{"compound": "Al18AsN17", "space_group": "Fmm2", "method": "r²SCANh", "calculated SOC-corrected band gap [eV]": 2.32, "volumetric mass density [g/cm³]": 3.39, "energy relative to competing phases [meV per atom]": 118}